{"formula": "NaAgPdCl₆", "sg": "P4₂nm, #102", "xc": "r²SCAN shifted to the HSE06 gap", "static index of refraction (electronic only)": 2.75, "high-frequency dielectric constant": 7.55, "n at 589 nm": 2.81, "static electronic birefringence": 0.407, "birefringence at 589 nm": 0.110, "threshold energy for direct absorption of 1 per micrometer [eV]": 1.34}
{"formula": "SrHBr (strontium hydride bromide)", "sg": "P4/nmm, #129", "case": "electrons in the conduction band", "xc": "r²SCAN with spin–orbit coupling", "300 K Seebeck coefficient when doped to 1e+18 carriers per cubic centimeter [uV/K]": -417, "300 K Seebeck coefficient when doped to 1e+19 carriers per cubic centimeter [uV/K]": -225, "300 K Seebeck coefficient when doped to 1e+20 carriers per cubic centimeter [uV/K]": -75}
{"formula": "Ga3PAs2", "sg": "Imm2", "xc": "BLYP+D3(BJ)", "calculated minimum direct band gap [eV]": 0.689}
{"formula": "rutile GeO2", "sg": "P42/mnm", "case": "carriers: electrons", "xc": "a thermal average over PBEsol's bands (fitted to HSE06's)", "m*_cond (electrons, HSE06 bands) [m₀]": 0.280}
{"formula": "Ti₂Co₂BiSb", "sg": "Pm, #6", "xc": "r2SCAN", "effective mass of electrons along the crystallographic b axis [m₀]": 1.9, "electron effective mass at 11° from the a axis [m₀]": 1.9, "effective mass of electrons at an angle of 11° to the normal of the ab plane [m₀]": 2.0}
{"formula": "hexagonal VB₂(101̄1) grown on cubic PbTe(111)", "xc": "r²SCAN+rVV10", "minimum distance across the interface d_min [Å]": 2.79}
{"formula": "Cd₂GaBiO₆", "sg": "R3, #146", "xc": "vdW-DF2", "ΔE_f [eV per atom]": -1.3}
{"formula": "TlB₃O₅ (thallium triborate)", "sg": "C2/c, #15", "xc": "HSE06", "calculated E_g [eV]": 4.7}
{"formula": "Ca₄P₆O₁₉", "sg": "P1̄, #2", "case": "sulfur replacing oxygen, atomic position 2i: 0.18, 0.97, 0.44", "xc": "r²SCAN with HSE06 band edges", "(2+/+) defect level above the top of the valence band [eV]": 0.94, "(2+/+) defect level below the bottom of the conduction band [eV]": 6.50, "(+/0) defect level above the top of the valence band [eV]": 1.41, "donor ionization energy (+/0) [eV]": 6.03, "(0/2-) defect level above the top of the valence band [eV]": 4.61, "(0/2-) defect level below the bottom of the conduction band [eV]": 2.82}
{"formula": "ordered Sr₀.₅Ca₀.₅NbO₃", "sg": "P4/mmm, #123", "xc": "MACE-MPA-0 (machine-learned potential)", "remark": "without LO-TO splitting", "highest-frequency Γ mode without LO–TO splitting [cm^-1]": 619}
{"formula": "Ti₂RhPd", "sg": "I4/mmm, #139", "xc": "r2SCAN", "Re ε_r at 633 nm wavelength": -4.0, "absorptive part ε_2 of the complex permittivity for 633 nm light": 17}
{"formula": "monoclinic HoP₅O₁₄", "sg": "C2/c, #15", "xc": "r2SCAN", "CBM effective mass [m₀]": 0.55}
{"formula": "KTlReBr6", "sg": "P-31c", "xc": "r²SCAN+rVV10", "magnitude of the Br quadrupole coupling constant [MHz]": 253, "highest-frequency Br NQR line [MHz]": 127}
{"formula": "ordered Hf₀.₅Ti₀.₅F₃", "sg": "R3̄m, #166", "xc": "r²SCAN+U shifted to the HSE06 gap", "n_o(589 nm)": 1.56, "refractive index for 589 nm light polarised parallel to the c-axis": 1.55}
{"formula": "Ce₂Ni₂In", "sg": "P4/mbm, #127", "xc": "r2SCAN", "main component V_zz of the EFG tensor at Ni [×10²¹ V/m²]": 6.69, "Ni quadrupolar asymmetry parameter η_Q": 0.17, "magnitude of the Ni quadrupole coupling constant [MHz]": 26.2, "highest-frequency Ni NQR line [MHz]": 13.2, "main component V_zz of the EFG tensor at In [×10²¹ V/m²]": 7.69, "In quadrupolar asymmetry parameter η_Q": 0.00}
{"formula": "dittmarite-type NH₄NiPO₄·H₂O", "xc": "r²SCAN+U+rVV10", "mean Ni spin magnetic moment including the spin polarization it induces [Bohr magnetons]": 2}
{"formula": "stannite Ag₂ZnSnTe₄", "xc": "r²SCAN+rVV10", "ΔE_f [eV per atom]": -0.2}
{"formula": "Sc₆GaN₇", "sg": "I4/mmm, #139", "xc": "PET-OMAD-S (machine-learned potential)", "ΔE_f [eV per atom]": -1.8}
{"formula": "Cu₂CrO₂", "sg": "P3̄m1, #164", "xc": "PBEsol", "remark": "not the ground state", "calculated E_g [eV]": 0.0}
{"formula": "HfVP", "sg": "Pnma, #62", "case": "(001) slab, top layer Hf, then P", "xc": "r2SCAN", "vertical relaxation of surface hafnium (negative towards the centre of the slab) [Å]": -0.10}
{"formula": "KVOCl₄", "sg": "C2, #5", "xc": "r²SCAN+rVV10 shifted to the HSE06 gap", "calculated absorption threshold measured from the band-gap energy [eV]": 0.02, "threshold energy for direct absorption of 10 per micrometer [eV]": 2.83, "linear absorption coefficient (direct transitions, 589 nm) [per μm]": 0.00, "limiting efficiency of a 0.5-micrometre-thick solar cell based on the direct absorption spectrum [%]": 10.9}
{"formula": "CaSnB", "sg": "P6̄m2, #187", "xc": "r2SCAN", "volume-normalized absorption cross section of a small nanosphere in water (400–700 nm) [μm²/μm³]": 10, "volume-normalized absorption cross section of a small nanosphere in water (700–1350 nm) [μm²/μm³]": 12}
{"formula": "tetragonal Sr₂ZnN₂(001) grown on cubic Ca₂Ta₂O₇(100)", "xc": "r²SCAN+rVV10", "minimum distance across the interface d_min [Å]": 1.84, "interfacial dipole [eV]": -1.67}
{"formula": "ZrCr₂", "sg": "Cmcm, #63", "xc": "r2SCAN", "logarithmic derivative of the magnetic moment with respect to volume": 1.96, "bulk modulus (K) [GPa]": 83.6, "measured": "ZrCr2 (C15, Fd-3m): bulk modulus = 162 GPa"}